A V(Ru)⁰ center in Ti-Ru compound Ti₂Ru in Cmcm (simulation box of 36 atoms) was studied in DFT-r2SCAN, where its mean outward shift of the defect site's first shell of neighbours equals -0.068 Å and its largest shift of a host atom equals 0.132 Å.
Within DFT-r2SCAN, a neutral Pd vacancy (next to 2 Co, 6 Ni and 5 Pd) in Co3Pd2Ni5 in Cm (30-atom cell) is found to have a mean outward shift of the defect site's first shell of neighbours of -0.039 Å and a largest shift of a host atom of 0.098 Å.
Within DFT-r2SCAN, a Zn(In)⁰ center in titanium zinc indium nitride Ti₄ZnInN₂ in P-6m2 (simulation box of 32 atoms) is found to have a mean outward shift of the defect site's first shell of neighbours of -0.016 Å and a largest shift of a host atom of 0.042 Å.
A Ga(Pd)⁰ center (13-fold site) in Pd-Ga-Al compound Pd₄GaAl₃ in R3 (simulation box of 32 atoms) was studied in DFT-r2SCAN, where its mean outward shift of the defect site's first shell of neighbours equals 0.029 Å and its largest shift of a host atom equals 0.131 Å.
Within DFT-r2SCAN, a V(Zr)⁰ center (next to 8 Au and 4 Zr) in Zr-Au-In compound Zr₃Au₂In in P4/mmm (simulation box of 24 atoms) is found to have a mean outward shift of the defect site's first shell of neighbours of -0.054 Å and a largest shift of a host atom of 0.085 Å.
Within DFT-r2SCAN, a V(Ba)⁰ center (14-fold site) in Ba-Au compound Ba₃Au in Cmcm (simulation box of 24 atoms) is found to have a mean outward shift of the defect site's first shell of neighbours of 0.152 Å and a largest shift of a host atom of 0.155 Å.
Within DFT-r2SCAN, a V(Ga)⁰ center in gallium aluminum nitride GaAl₇N₈ in Amm2 (simulation box of 64 atoms) is found to have a mean outward shift of the defect site's first shell of neighbours of 0.058 Å and a largest shift of a host atom of 0.301 Å.
A V(Nb)⁰ center in Zr-Nb-Al compound ZrNbAl₄ in F-43m (simulation box of 24 atoms) was studied in DFT-r2SCAN, where its mean outward shift of the defect site's first shell of neighbours equals 0.028 Å and its largest shift of a host atom equals 0.038 Å.